When FeNiPt2 in P4/mmm (double counting: fixed, kelvin: 600) is calculated with PBEsol+DMFT at 600 K with a fixed double counting, the magnetic ions' share of the states at the poorer edge of the gap by DMFT, taken as 0 if there is no gap or a wide band sets it is 0.0 %. When Ba5Mo2O15Tc2 in P-3m1 (double counting: following, kelvin: 600) is calculated with PBEsol+DMFT at 600 K, the magnetic ions' share of the states at the poorer edge of the gap by DMFT, taken as 0 if there is no gap or a wide band sets it is 24 %. When Co4Ge4Sc3 in Immm (double counting: fixed, kelvin: 600) is calculated with PBEsol+DMFT at 600 K with a fixed double counting, the magnetic ions' share of the states at the poorer edge of the gap by DMFT, taken as 0 if there is no gap or a wide band sets it is 0.0 %. When Li9Fe5O14 in C2 (double counting: following, kelvin: 1200) is calculated with PBEsol+DMFT at 1200 K, the magnetic ions' share of the states at the poorer edge of the gap by DMFT, taken as 0 if there is no gap or a wide band sets it is 24 %. We ran PBEsol+DMFT at 600 K with a fixed double counting on WMnB2 in Amm2 (double counting: fixed, kelvin: 600) and found that its magnetic ions' share of the states at the poorer edge of the gap by DMFT, taken as 0 if there is no gap or a wide band sets it is 0.0 %. We ran PBEsol+DMFT at 600 K with J = 0.5 eV on BrFeLa in P-3m1 (j: 0.5, double counting: following, kelvin: 600) and found that its magnetic ions' share of the states at the poorer edge of the gap by DMFT, taken as 0 if there is no gap or a wide band sets it is 0.0 %. When C2ErMn in Amm2 (double counting: fixed, kelvin: 600) is calculated with PBEsol+DMFT at 600 K with a fixed double counting (remark: 4f levels left out), the magnetic ions' share of the states at the poorer edge of the gap by DMFT, taken as 0 if there is no gap or a wide band sets it is 0.0 %. When α-Fe2O3 in R-3c (double counting: following, kelvin: 600) is calculated with PBEsol+DMFT at 600 K, the magnetic ions' share of the states at the poorer edge of the gap by DMFT, taken as 0 if there is no gap or a wide band sets it is 43 %. When hexagonal CoGeMn in P6_3/mmc (double counting: fixed, kelvin: 600) is calculated with PBEsol+DMFT at 600 K with a fixed double counting, the magnetic ions' share of the states at the poorer edge of the gap by DMFT, taken as 0 if there is no gap or a wide band sets it is 0.0 %. We ran PBEsol+DMFT at 1200 K with a fixed double counting on Co2MnNb in Fm-3m (double counting: fixed, kelvin: 1200) and found that its magnetic ions' share of the states at the poorer edge of the gap by DMFT, taken as 0 if there is no gap or a wide band sets it is 0.0 %. When D03 Fe3Ga (double counting: fixed, kelvin: 600) is calculated with PBEsol+DMFT at 600 K with a fixed double counting, the magnetic ions' share of the states at the poorer edge of the gap by DMFT, taken as 0 if there is no gap or a wide band sets it is 0.0 % and the mean lasting moment of the Fe atoms by DMFT is 1.6 μB. When A-site-ordered perovskite Cu3Mn4O12Th (double counting: fixed, kelvin: 600) is calculated with PBEsol+DMFT at 600 K with a fixed double counting, the magnetic ions' share of the states at the poorer edge of the gap by DMFT, taken as 0 if there is no gap or a wide band sets it is 0.0 %. When AlBMn in Cmcm (double counting: fixed, kelvin: 600) is calculated with PBEsol+DMFT at 600 K with a fixed double counting, the magnetic ions' share of the states at the poorer edge of the gap by DMFT, taken as 0 if there is no gap or a wide band sets it is 0.0 % and the mean lasting moment of the Mn atoms by DMFT is 1.1 μB. We ran PBEsol+DMFT at 600 K with a fixed double counting on Ni3S2 (trinickel disulphide) in Cmcm and found that its magnetic ions' share of the states at the poorer edge of the gap by DMFT, taken as 0 if there is no gap or a wide band sets it is 0.0 %. We ran PBEsol+DMFT at 600 K with a fixed double counting on Co3GaSn2 in P6/mmm (double counting: fixed, kelvin: 600) and found that its magnetic ions' share of the states at the poorer edge of the gap by DMFT, taken as 0 if there is no gap or a wide band sets it is 0.0 %. We ran PBEsol+DMFT at 600 K on perovskite CaO3Rh in Pnma (double counting: following, kelvin: 600) and found that its magnetic ions' share of the states at the poorer edge of the gap by DMFT, taken as 0 if there is no gap or a wide band sets it is 0.0 %. When C2CoOSc4 in P6_3/mmc (double counting: fixed, kelvin: 600) is calculated with PBEsol+DMFT at 600 K with a fixed double counting, the magnetic ions' share of the states at the poorer edge of the gap by DMFT, taken as 0 if there is no gap or a wide band sets it is 0.0 %. We ran PBEsol+DMFT at 600 K with J = 0.2 eV on SrTcO3 in Pm-3m (j: 0.2, double counting: following, kelvin: 600) and found that its magnetic ions' share of the states at the poorer edge of the gap by DMFT, taken as 0 if there is no gap or a wide band sets it is 0.0 %. We ran PBEsol+DMFT at 600 K with a fixed double counting on V3S4 in P63/m (double counting: fixed, kelvin: 600) and found that its magnetic ions' share of the states at the poorer edge of the gap by DMFT, taken as 0 if there is no gap or a wide band sets it is 0.0 %. When Li3CrO4 (lithium chromate(V)) in Pmn2_1 (u: 9.0, double counting: following, kelvin: 1200) is calculated with PBEsol+DMFT at 1200 K with U = 9 eV, the magnetic ions' share of the states at the poorer edge of the gap by DMFT, taken as 0 if there is no gap or a wide band sets it is 0.0 %. When Ni3HgN in Pm-3m is calculated with PBEsol+DMFT at 600 K with a fixed double counting, the magnetic ions' share of the states at the poorer edge of the gap by DMFT, taken as 0 if there is no gap or a wide band sets it is 0.0 %. We ran PBEsol+DMFT at 1200 K with a fixed double counting on Mn9Be5Si13 in I4mm (double counting: fixed, kelvin: 1200) and found that its magnetic ions' share of the states at the poorer edge of the gap by DMFT, taken as 0 if there is no gap or a wide band sets it is 0.0 %. We ran PBEsol+DMFT at 600 K with a fixed double counting on LuNi4As2 in P42/mnm and found that its magnetic ions' share of the states at the poorer edge of the gap by DMFT, taken as 0 if there is no gap or a wide band sets it is 0.0 %. We ran PBEsol+DMFT at 600 K on MoO6V2 in P4_2/mnm (double counting: following, kelvin: 600) and found that its magnetic ions' share of the states at the poorer edge of the gap by DMFT, taken as 0 if there is no gap or a wide band sets it is 62 %. When NaMnO2 in Cmc21 (double counting: following, kelvin: 600) is calculated with PBEsol+DMFT at 600 K, the magnetic ions' share of the states at the poorer edge of the gap by DMFT, taken as 0 if there is no gap or a wide band sets it is 59 %. We ran PBEsol+DMFT at 600 K on Cr2SiO4 (chromous orthosilicate) in Fddd (double counting: following, kelvin: 600) and found that its magnetic ions' share of the states at the poorer edge of the gap by DMFT, taken as 0 if there is no gap or a wide band sets it is 81 % and its mean lasting moment of the Cr atoms by DMFT is 3.9 μB. We ran PBEsol+DMFT at 600 K on Cl5Cs6F7V2 in P4/mmm (double counting: following, kelvin: 600) and found that its magnetic ions' share of the states at the poorer edge of the gap by DMFT, taken as 0 if there is no gap or a wide band sets it is 0.0 %. When Li4NiO6Sb in C2 (double counting: following, kelvin: 600) is calculated with PBEsol+DMFT at 600 K with no U on the anions, the magnetic ions' share of the states at the poorer edge of the gap by DMFT, taken as 0 if there is no gap or a wide band sets it is 0.0 %. When La2Li5N4Ni2 in I4/mmm (double counting: following, kelvin: 600) is calculated with PBEsol+DMFT at 600 K, the magnetic ions' share of the states at the poorer edge of the gap by DMFT, taken as 0 if there is no gap or a wide band sets it is 0.0 %. When Co3Fe2Sc in P6/mmm (double counting: fixed, kelvin: 600) is calculated with PBEsol+DMFT at 600 K with a fixed double counting, the magnetic ions' share of the states at the poorer edge of the gap by DMFT, taken as 0 if there is no gap or a wide band sets it is 0.0 %. When Co3HPd in Pm-3m (double counting: fixed, kelvin: 600) is calculated with PBEsol+DMFT at 600 K with a fixed double counting, the magnetic ions' share of the states at the poorer edge of the gap by DMFT, taken as 0 if there is no gap or a wide band sets it is 0.0 % and the mean lasting moment of the Co atoms by DMFT is 1.2 μB. We ran PBEsol+DMFT at 600 K with a fixed double counting on NiS8V4 in P-1 (double counting: fixed, kelvin: 600) and found that its magnetic ions' share of the states at the poorer edge of the gap by DMFT, taken as 0 if there is no gap or a wide band sets it is 0.0 %.